Simulation summary

YScIn$_{2}$ [Fm$\bar{3}$m, No. 225]
functional: r2SCAN
PDOS(E$_{F}$) of yttrium 4d orbitals per eV per atom of Y: 0.43
PDOS(E$_{F}$) of scandium 3d orbitals per eV per atom of Sc: 0.63
PDOS(E$_{F}$) of indium 5s orbitals per eV per atom of In: 0.041
PDOS(E$_{F}$) of indium 5p orbitals per eV per atom of In: 0.13